Calculations on Ni2MnGa (Fm-3m, no. 225) with PBEsol yield a conventional cell volume (Z = 4) of 186.2 Å³. With HSE06, we obtain for GaAsO4 (I-4, no. 82) a volume of the unit cell of 201.7 Å³, a number of formula units Z of 2 and a volume per atom of 16.81 Å³. With revPBE+D3, we obtain for K2O2 (Cmce, no. 64) a volume of the unit cell of 309.1 Å³ and a number of formula units Z of 4. Calculations on C19H14F6N2 (P-1, no. 2) with HSE06+D3 yield a volume of the unit cell (82 atoms) of 834.8 Å³. With r2SCAN+rVV10, we obtain for Sn5Se6 (C2/m, no. 12) a cell volume V of 598.4 Å³, a number of formula units Z of 2 and a volume per atom of 27.20 Å³. With r2SCAN, we obtain for Nb10Zn2C7 (Pm, no. 6) a volume of the unit cell (19 atoms) of 249.3 Å³ and a volume per atom of 13.12 Å³. With SevenNet-0+D3(BJ) (machine-learned potential), we obtain for MgGeP2O8 (C2/m, no. 12) a cell volume V of 253.2 Å³, a number of formula units Z of 2 and a volume per atom of 10.55 Å³. Calculations on BP (P63/mmc, no. 194) with LDA yield a conventional cell volume (Z = 2) of 61.75 Å³. Calculations on Hf2CS MAX phase (P63/mmc, no. 194) with r2SCAN yield a unit-cell volume of 118.7 Å³ and a number of atoms in the cell of 8. With PBE, we obtain for CsZnSbTe (P4/nmm, no. 129) a unit cell volume of 303.2 Å³ and a number of atoms in the cell of 8. With SCAN, we obtain for Al28SiC20 (R-3, no. 148) a volume of the conventional unit cell (hexagonal axes) of 1720 Å³ and a number of formula units Z of 3. Calculations on W2Ru3Al3 (P-6m2) with PBEsol yield a cell volume V (Z = 1) of 114.2 Å³. With PBEsol, we obtain for TiSe2 (I41/amd, no. 141) a volume of the unit cell (Z = 4) of 255.4 Å³ and a volume per atom of 21.28 Å³. Calculations on RbBe2F5 (C2, no. 5) with r2SCAN yield a cell volume V of 224.7 Å³ and a number of formula units Z of 2. Calculations on Zn2O (Pm, no. 6) with r2SCAN yield a unit-cell volume (Z = 26) of 1019 Å³ and a volume per atom of 13.07 Å³. With rev-vdW-DF2, we obtain for CdSn2Se3 (I4/mmm) a unit cell volume (12 atoms) of 312.9 Å³.